Simulation summary

r²SCAN+U and HSE06 predicts that RhCoBaO6 (P1, triclinic) (remark: signs depend on the cell's orientation) has a piezoelectric stress coefficient (e11) of 0.13 C/m², a piezoelectric stress coefficient (e12) of -0.17 C/m², a piezoelectric stress coefficient (e13) of -0.19 C/m², a piezoelectric stress coefficient (e14) of -0.23 C/m², a piezoelectric stress coefficient (e15) of -0.02 C/m² and a piezoelectric stress coefficient (e16) of 0.16 C/m². LDA gives SrBa2As2 (P-3m1, trigonal) an elastic Debye temperature of 174.8 K. r²SCAN predicts that amorphous Co73Hf20Zr7 alloy (remark: a learned potential made the glass) has a density of 10.4 g/cm³. r²SCAN predicts that a neutral Ti vacancy defect (Vac_Ti) in Ba3Ti3O12B2 (P-62m, hexagonal) (titanium-rich environment) has a change of net moment of 0.0 μB.